Simulation summary

Formula  Space group  Theory  Electron DOS mass m_de [m₀]  N_C (300 K) [cm⁻³]  Energy offset of the second conduction band from the first [eV]  Effective mass (holes) [m₀]  Hole density-of-states effective mass [m₀]  Effective density of states at the valence band edge at 300 K [cm⁻³]
C8H18N2O4  P-1  r2SCAN+rVV10  4.2  2.1e+20  0.49  5.1  8.6  6.3e+20